PET-OMat-S (machine-learned potential) run on hexagonal TaRhNi (space group P6₃/mmc) finished: cell volume (Z = 2) = 84.84 Å³, volume per atom = 14.14 Å³